crystal & space group & method & unit cell volume (8 atoms) [Å³] & volume per atom [Å³] \\
\hline
intermetallic SrTl3 & I4/mmm, No. 139 & DFT (r2SCAN) & 244.5 & 30.56 \\